Simulation summary

LiBiO2 (No. 99) by SevenNet-l3i5+D3(BJ) (machine-learned potential) => unit cell volume (Z = 1) 54.12 Å³
TcN (Imm2) by DFT-r2SCAN => unit cell volume 46.08 Å³, number of atoms in the cell 4
Y2CoSe (No. 63) by DFT-r2SCAN => conventional cell volume 365.0 Å³, number of atoms in the cell 16
La3SnN (No. 221) by DFT-HSE06 => cell volume 132.6 Å³, number of atoms in the cell 5
W7Co (Im-3m) by DFT-PBE => conventional cell volume (16 atoms) 249.6 Å³
Pb6Se3STe2 (No. 5) by PET-OMAD-S (machine-learned potential) => volume of the unit cell (Z = 2) 712.0 Å³
HfSnO4 (No. 166) by DFT-r2SCAN => volume of the unit cell (hexagonal axes) 194.1 Å³, number of atoms in the cell 18
Au3Ag6In2 (C2/m) by DFT-HSE06 => unit-cell volume 402.4 Å³, number of atoms in the cell 22
CaZn2P2 (P-3m1) by revTPSS => conventional cell volume (Z = 1) 94.05 Å³
Zr2C (No. 162) by PET-OMAD-S (machine-learned potential) => volume of the conventional unit cell 147.7 Å³, number of atoms in the cell 9, volume per atom 16.41 Å³
PtPdGeSi (No. 31) by MACE-MPA-0 (machine-learned potential) => unit cell volume 126.3 Å³, number of formula units Z 2
TiZr3O8 (No. 139) by DFT-PBE => unit cell volume 257.7 Å³, number of formula units Z 2, volume per atom 10.74 Å³
AlVO4 (No. 2) by r2SCAN+U => unit cell volume (Z = 6) 424.8 Å³
ordered Cd0.6Hg0.4S0.2Se0.8 (No. 160) by Stillinger-Weber (force field) => conventional cell volume (hexagonal axes) 818.3 Å³, number of atoms in the cell 30
Ba2ZnF6 (Cmce) by DFT-r2SCAN => unit-cell volume (Z = 4) 542.9 Å³, volume per atom 15.08 Å³
GeBi2SeTe3 (No. 160) by r2SCAN+rVV10 => conventional cell volume (hexagonal axes, 21 atoms) 655.9 Å³
NiGe (P213) by DFT-r2SCAN => unit cell volume 101.9 Å³, number of formula units Z 4, volume per atom 12.74 Å³
NiAgC4N4 (No. 63) by BEEF-vdW (remark: doubtful: it relaxed to a cell whose proportions differ from the given one's by over 8%) => volume of the unit cell 742.8 Å³, number of atoms in the cell 40, volume per atom 18.57 Å³
ordered AlAs0.4Sb0.6 (No. 160) by r2SCAN+SOC => unit cell volume (hexagonal axes) 802.6 Å³, number of atoms in the cell 30
alpha-SnO (P4/nmm) by rev-vdW-DF2 => volume of the unit cell (Z = 2) 71.66 Å³, volume per atom 17.92 Å³
CdHg4Se5 (I-4m2) by DFT-PBEsol => cell volume V 577.3 Å³, number of formula units Z 2
NbAl5 (No. 8) by r2SCAN+D3(BJ)+SOC => unit cell volume 191.1 Å³, number of formula units Z 2, volume per atom 15.93 Å³
Tl2WCl6 (Fm-3m) by revPBE => volume of the unit cell (36 atoms) 1149 Å³, volume per atom 31.91 Å³
Cs2PdF3Cl (No. 38) by r2SCAN+D3(BJ)-ATM => unit cell volume 358.5 Å³, number of atoms in the cell 14, volume per atom 25.61 Å³